crystal & symmetry & method & film k at 248 nm & refractive index n of the film at 248 nm \\
\hline
Ni4SnAs3 & Imm2 & r2SCAN, with independent particles & 2.67 & 1.85 \\